When CrV2S4 (C2/m) (gap: HSE06) is calculated with r²SCAN, with independent particles, the layer thickness d (OD = 3, λ = 193 nm) is 60 nm, the index of refraction of the film at 193 nm is 1.74 and the film extinction coefficient at 193 nm is 1.80.